CaMg2Bi2 [P-3m1], oxygen substitutional on bismuth
functional: r2SCAN+rVV10 with HSE06 band edges
zero-phonon energy for electron capture at a centre of charge +1: 0.59 eV
structural relaxation energy after a defect of charge +1 captures an electron: 0.23 eV
⟨ħω⟩ (e⁻ capture, initial q = +1): 27 meV
HR factor S, lower limit (e⁻ capture, charge state +1): 8.4
classical nonradiative multiphonon (NMP) barrier for electron capture in charge state +1: 0.14 eV
PL peak position for radiative electron capture by the +1 charge state: 0.36 eV

InSiO3 [P-31m], nitrogen substitutional on oxygen
functional: r2SCAN with HSE06 band edges
zero-phonon energy for electron capture at a centre of charge 0: 2.30 eV
structural relaxation energy after a defect of charge 0 captures an electron: 1.16 eV
⟨ħω⟩ (e⁻ capture, initial q = 0): 70 meV
HR factor S, lower limit (e⁻ capture, charge state 0): 16.7
classical nonradiative multiphonon (NMP) barrier for electron capture in charge state 0: 0.28 eV
PL peak position for radiative electron capture by the 0 charge state: 1.13 eV

Ca5Si2N6 [C2/m], lithium substitutional on calcium, site 4h at 0 0.24 0.5
functional: r2SCAN with HSE06 band edges
remark: further charges may be stable
zero-phonon energy for electron capture at a centre of charge 0: 3.17 eV
structural relaxation energy after a defect of charge 0 captures an electron: 0.68 eV
⟨ħω⟩ (e⁻ capture, initial q = 0): 64 meV
HR factor S, lower limit (e⁻ capture, charge state 0): 10.5
classical nonradiative multiphonon (NMP) barrier for electron capture in charge state 0: 2.28 eV
PL peak position for radiative electron capture by the 0 charge state: 2.49 eV

CsPbAsO4 [P21/m], thallium substitutional on lead
functional: r2SCAN with HSE06 band edges
zero-phonon energy for electron capture at a centre of charge 0: 3.24 eV
structural relaxation energy after a defect of charge 0 captures an electron: 1.44 eV
⟨ħω⟩ (e⁻ capture, initial q = 0): 43 meV
classical nonradiative multiphonon (NMP) barrier for electron capture in charge state 0: 0.56 eV
PL peak position for radiative electron capture by the 0 charge state: 1.80 eV
emission bandwidth at room temperature for electron capture by a center of charge 0: 0.71 eV

CaSnF6 [R-3], interstitial hydrogen atom
functional: r2SCAN with HSE06 band edges
ZPL position for hole capture by a center of charge -1: 6.13 eV
lattice reorganization energy λ (h⁺ capture, initial q = -1): 3.46 eV
vertical emission energy for radiative hole capture by the -1 state: 2.67 eV
emission FWHM at room temperature for hole capture in charge state -1: 1.16 eV

α-MoO3 [Pnma], Cl on O's site, site 4c at 0.23 0.25 0.03
functional: HSE06
remark: further charges may be stable
ZPL position for hole capture by a center of charge 0: 2.39 eV
lattice reorganization energy λ (h⁺ capture, initial q = 0): 0.72 eV
⟨ħω⟩ (h⁺ capture, initial q = 0): 84 meV
lower-bound estimate of the Huang–Rhys parameter S for hole trapping in charge state 0: 8.5
classical barrier ΔEb for non-radiative hole capture in the 0 charge state: 0.97 eV
vertical emission energy for radiative hole capture by the 0 state: 1.67 eV

PZT 75/25 [P1], missing oxygen atom, site 1a at 0.5 0.91 0.01
functional: r2SCAN with HSE06 band edges
remark: further charges may be stable
ZPL position for hole capture by a center of charge 0: 2.78 eV
lattice reorganization energy λ (h⁺ capture, initial q = 0): 0.81 eV
⟨ħω⟩ (h⁺ capture, initial q = 0): 42 meV
classical barrier ΔEb for non-radiative hole capture in the 0 charge state: 1.19 eV
vertical emission energy for radiative hole capture by the 0 state: 1.97 eV
emission FWHM at room temperature for hole capture in charge state 0: 0.53 eV

Ti2O(PO4)2 [P-1], interstitial hydrogen atom
functional: r2SCAN with HSE06 band edges
ZPL position for hole capture by a center of charge 0: 3.49 eV
lattice reorganization energy λ (h⁺ capture, initial q = 0): 0.94 eV
⟨ħω⟩ (h⁺ capture, initial q = 0): 107 meV
lower-bound estimate of the Huang–Rhys parameter S for hole trapping in charge state 0: 8.7
classical barrier ΔEb for non-radiative hole capture in the 0 charge state: 1.73 eV
vertical emission energy for radiative hole capture by the 0 state: 2.55 eV

C12H12CaN2O8 [P21/c], missing carbon atom, site 4e at 0.28 0.58 0.06
functional: r2SCAN+rVV10 with HSE06 band edges
ZPL position for hole capture by a center of charge -1: 2.51 eV
lattice reorganization energy λ (h⁺ capture, initial q = -1): 0.55 eV
⟨ħω⟩ (h⁺ capture, initial q = -1): 152 meV
classical barrier ΔEb for non-radiative hole capture in the -1 charge state: 1.74 eV
vertical emission energy for radiative hole capture by the -1 state: 1.96 eV
emission FWHM at room temperature for hole capture in charge state -1: 0.68 eV

Li2ZnSnSe4 [Pc], Li on Zn's site
functional: r2SCAN with HSE06 band edges
zero-phonon energy for electron capture at a centre of charge 0: 2.04 eV
structural relaxation energy after a defect of charge 0 captures an electron: 0.37 eV
⟨ħω⟩ (e⁻ capture, initial q = 0): 29 meV
HR factor S, lower limit (e⁻ capture, charge state 0): 12.9
classical nonradiative multiphonon (NMP) barrier for electron capture in charge state 0: 1.86 eV
PL peak position for radiative electron capture by the 0 charge state: 1.67 eV

Lu6WO12 [R-3], chlorine substitutional on oxygen, site 18f at 0.03 0.18 0.89
functional: r2SCAN with HSE06 band edges
remark: further charges may be stable
ZPL position for hole capture by a center of charge 0: 3.51 eV
lattice reorganization energy λ (h⁺ capture, initial q = 0): 1.06 eV
⟨ħω⟩ (h⁺ capture, initial q = 0): 73 meV
lower-bound estimate of the Huang–Rhys parameter S for hole trapping in charge state 0: 14.5
vertical emission energy for radiative hole capture by the 0 state: 2.46 eV

MgScGaO4 [Imma], missing oxygen atom, site 8h at 0 0.01 0.25
functional: r2SCAN with HSE06 band edges
remark: further charges may be stable
ZPL position for hole capture by a center of charge +1: 2.89 eV
lattice reorganization energy λ (h⁺ capture, initial q = +1): 1.71 eV
⟨ħω⟩ (h⁺ capture, initial q = +1): 43 meV
lower-bound estimate of the Huang–Rhys parameter S for hole trapping in charge state +1: 39.8
classical barrier ΔEb for non-radiative hole capture in the +1 charge state: 0.20 eV
vertical emission energy for radiative hole capture by the +1 state: 1.18 eV

Sr2GeSe4 [Ama2], Sb on Ge's site
functional: r2SCAN+rVV10 with HSE06 band edges
ZPL position for hole capture by a center of charge 0: 1.70 eV
lattice reorganization energy λ (h⁺ capture, initial q = 0): 0.52 eV
⟨ħω⟩ (h⁺ capture, initial q = 0): 17 meV
lower-bound estimate of the Huang–Rhys parameter S for hole trapping in charge state 0: 30.5
classical barrier ΔEb for non-radiative hole capture in the 0 charge state: 0.67 eV
vertical emission energy for radiative hole capture by the 0 state: 1.18 eV

HgCd3S4 [P-43m], sulfur on the mercury site
functional: r2SCAN+rVV10 with HSE06 band edges
zero-phonon energy for electron capture at a centre of charge +1: 1.05 eV
structural relaxation energy after a defect of charge +1 captures an electron: 0.54 eV
⟨ħω⟩ (e⁻ capture, initial q = +1): 20 meV
HR factor S, lower limit (e⁻ capture, charge state +1): 27.7
classical nonradiative multiphonon (NMP) barrier for electron capture in charge state +1: 0.12 eV
PL peak position for radiative electron capture by the +1 charge state: 0.51 eV

Rb2In2(Te4O10)(TeO3)2 [P-1], Te on In's site, site 1f at 0.5 0 0.5
functional: r2SCAN with HSE06 band edges
remark: further charges may be stable
zero-phonon energy for electron capture at a centre of charge +3: 2.59 eV
structural relaxation energy after a defect of charge +3 captures an electron: 1.18 eV
⟨ħω⟩ (e⁻ capture, initial q = +3): 60 meV
HR factor S, lower limit (e⁻ capture, charge state +3): 19.9
classical nonradiative multiphonon (NMP) barrier for electron capture in charge state +3: 0.42 eV
PL peak position for radiative electron capture by the +3 charge state: 1.41 eV

AuAsO4 [C2/c], O vacancy, site 8f at 0.18 0.09 0.78
functional: r2SCAN with HSE06 band edges
remark: further charges may be stable
ZPL position for hole capture by a center of charge -1: 3.12 eV
lattice reorganization energy λ (h⁺ capture, initial q = -1): 0.58 eV
⟨ħω⟩ (h⁺ capture, initial q = -1): 61 meV
lower-bound estimate of the Huang–Rhys parameter S for hole trapping in charge state -1: 9.6
classical barrier ΔEb for non-radiative hole capture in the -1 charge state: 2.76 eV
vertical emission energy for radiative hole capture by the -1 state: 2.53 eV